DFT results

We ran r2SCAN on LaAuInGa intermetallic [#216] and found that its La 5d electron count per atom (filled states) is 2.4, its lanthanum 5d band centre (filled states only, Fermi level at zero) is -3.00 eV, its La 4f electron count per atom (filled states) is 0.2, its lanthanum 4f band centre (filled states only, Fermi level at zero) is -1.87 eV, its Au 5d electron count per atom (filled states) is 9.6 and its gold 5d band centre (filled states only, Fermi level at zero) is -4.73 eV.
When Sc8CP3S3 [#166] is calculated with r2SCAN, the ε2 at 3 eV excluding the intraband (Drude) term is 8.4 and the ε2 at 5 eV excluding the intraband (Drude) term is 6.8.
We ran EV93 on KRbLaYTe2S2 [#10] and found that its CBM effective mass is 0.55 m_e.
When CaCr2HfO6 (calcium chromium hafnium oxide) [#146] is calculated with r²SCAN+U, the bulk modulus B is 177 GPa.
When a (1 1 0)-oriented surface of FePtCu2 intermetallic [#99] (7.6 Å slab) is calculated with LDA, the net magnetization is 0.78 μ_B/atom.
We ran AMSET without the carriers' screening of phonons (r²SCAN's bands fitted to HSE06's, with spin-orbit coupling) on Co4Sn3Ge3Te6 [#148] (temperature: 300, bands: hse06, carriers: electrons, doping: 19) and found that its n-type Seebeck coefficient S (10¹⁹ cm⁻³, 300 K, AMSET) is -471 μV/K, its (S²σ)_max (n-type, T = 300 K, AMSET) is 39.4 μW/(cm K²), its peak n-type thermoelectric power factor S²σ at 300 K along the most favorable axis, from AMSET is 47.7 μW/(cm K²), its thermoelectric power factor (PF) anisotropy ratio, best/worst axis, with electron doping optimised for the best axis (AMSET, T = 300 K) is 1.4 and its peak n-type ZT at 300 K with an assumed lattice thermal conductivity is 0.81.
When ErCoGa5 intermetallic [#123] is calculated with r2SCAN, the C11 is 196 GPa, the C12 is 40.2 GPa, the C13 is 57.8 GPa, the C33 is 191 GPa, the C44 is 59.2 GPa and the C66 is 54.4 GPa.
We ran r²SCAN+rVV10 on Cs3AuH4 (cesium gold hydride) [#44] and found that its density-of-states mass of conduction electrons is 1.1 m_e, its 300 K effective density of conduction-band states NC is 2.8e+19 per cm³, its spacing of the two lowest CBs is 0.18 eV, its mh* is 1.3 m_e, its valence-band density-of-states effective mass is 2.7 m_e and its effective density of states for holes at T = 300 K is 1.1e+20 per cm³.